First-principles data

Within r2SCAN meta-GGA, Co2TeSeS2 in Pm, No. 6 (1/1 superlattice) is found to have an interaxial angle β in the conventional cell of 93.84 °.